At the mBEEF level, NiPt6Fe (#123) shows a magnetic moment of 1.84 μB per formula unit.

According to r2SCAN meta-GGA, zinc blende PtN has a magnetic moment of 0.00 μB per formula unit.

According to DFT (PBEsol), Ga3Ca3Li (#12) has a magnetic moment of 0.00 μB per formula unit.

According to r2SCAN meta-GGA, Tl2O (#166) has a magnetic moment of 0.00 μB per formula unit.